r²SCAN gives YbAu₃Ga₇ [R-3c] a width of hyperbolic range of 0.00 eV and a mean interband ε2 from 800 to 2500 nm of 51.

r²SCAN gives Mg₂Ni₃Ge₂ [R3m] a width of hyperbolic range of 0.00 eV and a mean interband ε2 from 800 to 2500 nm of 29.